Simulation summary

We ran PBEsol on Mg3ZnSe4 (No. 166) and found that its cell volume V (hexagonal axes, 24 atoms) is 474.2 Å³ and its volume per atom is 19.76 Å³. We ran PET-OMAD-S (machine-learned potential) on CaAgAs (No. 189) and found that its unit cell volume is 185.6 Å³ and its number of atoms in the cell is 9. We ran PET-OMat-S (machine-learned potential) on O1-LiTiS2 and found that its cell volume (4 atoms) is 63.79 Å³. When Cs2Rb2Br3I (No. 65) is calculated with AM05, the volume of the unit cell is 775.1 Å³ and the number of formula units Z is 2. We ran PET-MAD-S 1.6 (machine-learned potential) on InGa3As3Bi (Amm2) and found that its unit cell volume (Z = 2) is 421.9 Å³ and its volume per atom is 26.37 Å³. When paratellurite (TeO2) is calculated with LAK, the unit cell volume (12 atoms) is 187.2 Å³ and the volume per atom is 15.60 Å³. We ran HSE03 on BaTi2N3 (Immm) and found that its cell volume (12 atoms) is 158.0 Å³. When TaNb3V4Al4 (No. 25) is calculated with r2SCAN, the cell volume is 186.2 Å³, the number of formula units Z is 1 and the volume per atom is 15.51 Å³. When GaAlS2 (No. 187) is calculated with vdW-DF-C09, the cell volume V (8 atoms) is 170.7 Å³. When C13H17ClN2O3S (No. 2) is calculated with r2SCAN+rVV10, the unit cell volume (Z = 2) is 676.4 Å³ and the volume per atom is 9.140 Å³. When VCu (P4/mmm) is calculated with PET-OMat-S (machine-learned potential), the unit cell volume is 25.24 Å³ and the number of formula units Z is 1. We ran r2SCAN+rVV10 on CoCrSe4 (C2/m) and found that its unit cell volume is 229.7 Å³ and its number of atoms in the cell is 12. When LuVHg (No. 42) is calculated with PBEsol, the unit cell volume is 243.0 Å³ and the number of formula units Z is 4. When Ta2WTe3S3 (No. 8) is calculated with r2SCAN+D3(BJ), the cell volume V (18 atoms) is 410.2 Å³. We ran r2SCAN+U on chiolite-type K5V3F14 and found that its unit cell volume (44 atoms) is 672.8 Å³ and its volume per atom is 15.29 Å³. We ran MACE-MPA-0 (machine-learned potential) on Hf3Ru4Al (No. 47) and found that its unit-cell volume (8 atoms) is 129.1 Å³ and its volume per atom is 16.14 Å³.